MnAl₂ in P4/mmm, tetragonal, same cell size and shape as MnGa₂
functional: optPBE-vdW
density of states within about 0.2 eV of the Fermi level: 0.538 states/eV per atom
mean Fermi velocity: 3.899 10⁵ m/s
spin polarisation near the Fermi level: -7.97 %
shear modulus (Hill average): 70.15 GPa
Young's modulus (Hill average): 169.1 GPa
elastic constant C11: 217.7 GPa

CdC6O4Cl2·3H2O in C2/c
functional: r2SCAN+rVV10
mean Bader basin volume (Cd): 15.1 Å³
mean Bader basin volume (H): 1.9 Å³
mean Bader basin volume (C): 7.6 Å³
mean Bader basin volume (O): 16.3 Å³
mean Bader basin volume (Cl): 26.6 Å³

In(101)/Ti₂GaC(0001) stack
functional: r2SCAN+rVV10
work of separation: 3.28 J/m²
shortest distance across: 2.92 Å
contact potential: -0.882 eV

C₁₃H₃₂Br₂N₂O₂ in P1, triclinic
functional: r2SCAN+rVV10
elastic constant (C24): 0.6 GPa
elastic constant (C25): -0.4 GPa
elastic constant (C26): -0.8 GPa
elastic constant (C34): -1.4 GPa
elastic constant (C35): 3.0 GPa
elastic constant (C36): -0.5 GPa

Ti₄GeTe₈ in R3m, rhombohedral
functional: HSE06 hybrid DFT
calculated band gap: 0.00 eV

C₁₄H₁₂O₆S₃ in C2/c, monoclinic
functional: r2SCAN+rVV10
volume: 10.4 Å³ per atom

AgSbTe in Pnma, orthorhombic
functional: r2SCAN+rVV10
energy of formation: -0.01 eV per atom

HfGeTe in P4/nmm, tetragonal, mobile holes (h⁺)
functional: HSE06 + spin-orbit coupling
Seebeck coefficient at 600 K (doping 1e+21 per cm³): 1 μV/K

Rb₂USi₄O₁₂ in P-1, triclinic
functional: r2SCAN meta-GGA
shear modulus: 21.8 GPa
Young's modulus: 54.0 GPa
Poisson ratio: 0.24
density: 3.97 g/cm³
hydrostatic bulk modulus: 28.3 GPa
universal anisotropy index: 2.5

Ca2VO4Cl in Pbcm, interstitial H
functional: r2SCAN with HSE06 band edges
unpaired electrons (charge +1): 0.00
unpaired electrons (charge 0): 1
unpaired electrons (charge -1): 0.00

ZnS in P3m1, trigonal
functional: r2SCAN meta-GGA
electron Frohlich coupling: 0.530
electron polaron binding: 23 meV
electron polaron mass: 0.21 m_e

BaLa₂PtO₅ in P4/mbm, tetragonal
functional: r2SCAN meta-GGA
bulk modulus: 125 GPa

UNiSn5 in P4/mmm
functional: PBEsol+SOC
net moment: 0.26 μB per atom

CeN in Fm-3m
functional: HSEsol
energy of formation: -1.61 eV per atom
experiment: formation enthalpy -78.2 kcal/mol (298 K)

Bi₁₀Ge₄O₂₃ in P1, triclinic
functional: HSEsol
volume: 15.0 Å³ per atom

Ge₂Sn₂S₃Se in R3m, rhombohedral
functional: PET-OMAD-S (machine-learned potential)
remark: without LO-TO splitting
top optical phonon: 241 cm⁻¹

CePd6Bi in P4/mmm
functional: r2SCAN meta-GGA
unscreened plasma energy of free electrons: 3.02 eV
least unscreened plasma energy over polarisations: 1.94 eV
lowest plasmon: 21.34 eV
sunlight absorbed by an opaque piece: 44 %
daylight through a 10 nm film: 20 %
width of hyperbolic range: 0.00 eV

AlInN₂(010) [wurtzite (10-10)] covered by orthorhombic BiVO₄(010)
functional: r2SCAN+rVV10 with HSE06 band edges
valence offset (film less substrate): -1.53 eV

ZrNb(PO4)3 in R3c
functional: r2SCAN meta-GGA
electron mass (in the ab plane): 3.8 m_e
electron mass (along c): 3.2 m_e

Rh₂WO₆ in P4₂/mnm, tetragonal
functional: HSEsol
calculated least direct gap: 1.27 eV
calculated band gap with spin-orbit coupling: 1.13 eV
density: 8.59 g/cm³
energy above competing phases: -19 meV/atom

Tl₃RuBr₇ in P1, triclinic
functional: r2SCAN+rVV10
distance to the next valence band of its spin: 0.25 eV

La₅V₂O₁₂ in C2/m, monoclinic, spin polarization neglected
functional: DFT (PBEsol)
energy relative to the ferromagnetic start: 65.14 meV per V atom

CaPtSi in P213
functional: r2SCAN meta-GGA
interband ε2 (0.5 eV): 19
interband ε2 (0.75 eV): 25
interband ε2 (1 eV): 32
interband ε2 (1.25 eV): 26
interband ε2 (1.5 eV): 17
interband ε2 (2 eV): 25

FeNiSb₄ in P2/m, monoclinic
functional: r2SCAN meta-GGA
shear modulus: 46 GPa
Young's modulus: 117 GPa